Computed values

Al₃Au₆Eu₂ (R3̄c) | r²SCAN | E_above_hull: 0.0 meV atom⁻¹ | cohesion energy: 3.96 eV/atom | N(E_F): 0.56 per eV per atom | band-structure Sommerfeld coefficient γ_band: 14.4 mJ/(mol K²) | density: 11.75 g/cm³ | spin-orbit-corrected formation energy per atom: -0.742 eV/atom
Mg₂Ti₃ (R3̄m), (0001)-plane biaxial strain: -0.8% | PBEsol+DMFT | coefficient of the T-linear term in the electronic heat capacity: 37.065 mJ/(mol K²)
quicklime (CaO) | r²SCAN | heat capacity C_v at 50 K: 3.0 J/(mol K) | heat capacity C_v at 100 K: 15.8 J/(mol K) | heat capacity C_v at 200 K: 34.6 J/(mol K) | heat capacity C_v at 298 K: 41.8 J/(mol K) | heat capacity C_v at 600 K: 47.6 J/(mol K) | heat capacity C_v at 1000 K: 49.0 J/(mol K) [experiment: heat capacity = 42.8 J/(mol K)]
Ba2HfOS3 (C2/m) | PET-MAD, harmonic, on a structure that the potential relaxed and DFT didn't | MLIP ratio of the top to the bottom of the first phonon gap (1 if gapless): 1.4 | ZPE (MLIP): 35.5 meV atom⁻¹ | vibrational entropy at 298 K by a learned potential: 233.1 J/(mol K)
AgPt₄Ba₂As₃ (P4̄m2) | r²SCAN | E_above_hull: 100 meV atom⁻¹ | cohesion energy: 4.56 eV/atom | N(E_F): 0.44 per eV per atom | band-structure Sommerfeld coefficient γ_band: 10.5 mJ/(mol K²) | density: 10.84 g/cm³ | spin-orbit-corrected formation energy per atom: -0.700 eV/atom
Ti₃S₂Se₄ (P3m1) | PBEsol+DMFT | coefficient of the T-linear term in the electronic heat capacity: 4.473 mJ/(mol K²)
AgSr₃ (Cmcm) | r²SCAN | E_above_hull: 6 meV atom⁻¹ | cohesion energy: 2.21 eV/atom | N(E_F): 1.03 per eV per atom | band-structure Sommerfeld coefficient γ_band: 9.72 mJ/(mol K²) | density: 3.56 g/cm³
InCoFeNb (F4̄3m) | r²SCAN | E_above_hull: 128 meV atom⁻¹ | cohesion energy: 4.59 eV/atom | N(E_F): 0.42 per eV per atom | band-structure Sommerfeld coefficient γ_band: 3.96 mJ/(mol K²) | density: 9.02 g/cm³